We ran DFT-r2SCAN on B4MoTh [Cmmm] and found that its cell volume V is 273.0 Å³ and its number of formula units Z is 4. We ran DFT-r2SCAN on PbSi9 [R3m] and found that its cell volume V (hexagonal axes, Z = 3) is 652.1 Å³. We ran DFT-r2SCAN on BiCo2In2Ni2Sb [Pm] and found that its cell volume V is 139.3 Å³ and its number of formula units Z is 1. When Be3MgSe4 [Amm2] is calculated with r2SCAN+rVV10, the cell volume V (Z = 2) is 308.0 Å³.